When BaNbRhAs2 (I-4m2) is calculated with DFT-r2SCAN, the interband contribution to ε2 at 0.5 eV is 21, the interband contribution to ε2 at 0.75 eV is 12, the interband contribution to ε2 at 1 eV is 14, the interband contribution to ε2 at 1.25 eV is 15, the interband contribution to ε2 at 1.5 eV is 15 and the interband contribution to ε2 at 2 eV is 12. We ran DFT-r2SCAN on Sn₁₂La₃Ca (P4/mmm) and found that its interband contribution to ε2 at 0.5 eV is 77, its interband contribution to ε2 at 0.75 eV is 59, its interband contribution to ε2 at 1 eV is 63, its interband contribution to ε2 at 1.25 eV is 44, its interband contribution to ε2 at 1.5 eV is 33 and its interband contribution to ε2 at 2 eV is 20. When ordered TlSn₀.₅Ge₀.₅Cl₃ (Cm) is calculated with DFT-HSE06, the calculated minimum vertical gap between the valence and conduction bands is 3.68 eV, the calculated band gap in the presence of spin-orbit coupling is 3.51 eV and the calculated lowest direct bandgap including spin-orbit interaction is 3.55 eV. We ran DFT-r2SCAN on SrCa6La (C2/m) and found that its unscreened plasma frequency is 1.25 eV, its vF,rms is 1.75 ×10⁵ m/s, its figure of merit ρ0λ is 59.8 ×10⁻¹⁶ Ω m², its smallest principal plasma frequency is 1.16 eV, its maximum plasma energy ħω_p is 1.32 eV and its product of resistivity and electron mean free path along the most favourable axis is 54.0 ×10⁻¹⁶ Ω m². When CrB₃ (R3̄m) is calculated with DFT-r2SCAN, the calculated minimum vertical gap between the valence and conduction bands is 0.84 eV. When Bi₂MgCa (P4/nmm) is calculated with G0W0 from r²SCAN, the G0W0 electron inelastic mean free path at 5 eV is 1.1 nm, the inelastic lifetime τ of 2 eV holes in the G0W0 approximation is 10.4 fs and the hole IMFP at 2 eV (G0W0) is 6.3 nm. We ran r²SCAN+rVV10 on TlLiCl₄ (C2/m) and found that its E_form is -1.33 eV per atom. We ran r²SCAN shifted to the HSE06 gap on NpNaGeO₅ (C2/c) and found that its RI (long-wavelength limit) is 1.86, its electronic dielectric constant is 3.45, its RI at 589 nm is 1.90, its optical anisotropy Δn in the long-wavelength limit is 0.085, its birefringence at a wavelength of 589 nm is 0.094 and its Abbe no. is 30.